## intermetallic Ni2Cu3Au2 in C2/m
r²SCAN results
resistivity times mean free path along worst axis: 13.1 ×10⁻¹⁶ Ω m²

## CrRh8 in I4/mmm
r²SCAN results
resistivity times mean free path along worst axis: 5.59 ×10⁻¹⁶ Ω m²
spin polarisation of current: 40 %

## intermetallic Fe2NiPd6 in Fmmm
r²SCAN results
resistivity times mean free path along worst axis: 13.7 ×10⁻¹⁶ Ω m²
spin polarisation of current: 60 %

## intermetallic La2IrGa7 in P-4m2
r²SCAN results
resistivity times mean free path along worst axis: 43.0 ×10⁻¹⁶ Ω m²

## intermetallic Sr2CuAg in Amm2
r²SCAN results
resistivity times mean free path along worst axis: 24.1 ×10⁻¹⁶ Ω m²

## intermetallic PdPt2Cu6 in R-3m
r²SCAN results
resistivity times mean free path along worst axis: 16.8 ×10⁻¹⁶ Ω m²

## Sr3Mg2Ga9 in Immm
r²SCAN results
resistivity times mean free path along worst axis: 24.6 ×10⁻¹⁶ Ω m²

## intermetallic HfPtGa5 in P4/mmm
r²SCAN results
resistivity times mean free path along worst axis: 20.1 ×10⁻¹⁶ Ω m²